{"formula": "Be2SnZn2S5", "sg": "Imm2, no. 44", "xc": "HSE06", "cell volume [Å³]": 383.2, "number of formula units Z": 2}
{"formula": "Al4O3", "sg": "P21/m, no. 11", "xc": "PBE+D3(BJ)", "volume of the unit cell [Å³]": 170.3, "number of formula units Z": 2, "volume per atom [Å³]": 12.16}
{"formula": "Fe2OSeI2", "sg": "P4mm, no. 99", "xc": "SevenNet-0 (machine-learned potential)", "conventional cell volume (Z = 1) [Å³]": 138.3}
{"formula": "La4Ag3Zn", "sg": "P4/mmm, no. 123", "xc": "r2SCAN", "volume of the unit cell [Å³]": 219.4, "number of formula units Z": 1}
{"formula": "AgInSn", "sg": "F-43m, no. 216", "xc": "LAK", "cell volume (Z = 4) [Å³]": 324.8}
{"formula": "Ta2Cr", "sg": "I4/mmm, no. 139", "xc": "r2SCAN", "cell volume V (6 atoms) [Å³]": 95.22}
{"formula": "ordered InSe0.75S0.25", "sg": "Cm, no. 8", "xc": "PBE+D3(BJ)", "volume of the conventional unit cell [Å³]": 456.6, "number of atoms in the cell": 16, "volume per atom [Å³]": 28.54}
{"formula": "hawleyite (CdS)", "xc": "r²SCAN+D3(BJ)-ATM", "cell volume V (8 atoms) [Å³]": 200.7}
{"formula": "PtPd3Ni2Si3", "sg": "Amm2, no. 38", "xc": "MACE-MPA-0 (machine-learned potential)", "cell volume V [Å³]": 241.3, "number of atoms in the cell": 18}
{"formula": "Mg2Si", "sg": "Fm-3m", "xc": "r2SCAN", "cell volume V [Å³]": 253.4, "number of atoms in the cell": 12}
{"formula": "ordered Hf0.25Zr0.25Ti0.5N", "sg": "P4mm, no. 99", "xc": "SevenNet-0 (machine-learned potential)", "cell volume [Å³]": 87.17, "number of atoms in the cell": 8}
{"formula": "Na9RhSi6O18", "sg": "R3, no. 146", "xc": "r²SCAN+rVV10", "cell volume V (hexagonal axes) [Å³]": 1166, "number of atoms in the cell": 102}